Formula; Space group; Functional; Shear modulus [GPa]; Young's modulus [GPa]; Poisson ratio; Density [g/cm³]; Hydrostatic bulk modulus [GPa]; Universal anisotropy index; experiment
Pd2Zn3In; P6/mmm, No. 191; r2SCAN; 31.6; 87.0; 0.38; 8.98; 115; 1.4; -
C20H34N4O18U2; P-1, No. 2; r2SCAN+rVV10; 7.4; 19.6; 0.32; 2.58; 17.4; 2.0; -
GdS2; P2_1/c, No. 14; r2SCAN; 46.3; 117; 0.26; 5.91; 82.1; 0.22; GdS2 (phase not stated): density 5.98 g/cm³ (x-ray)
Sc2NiCu; Fm-3m, No. 225; r2SCAN; 43.0; 114; 0.32; 5.42; 106; 0.02; -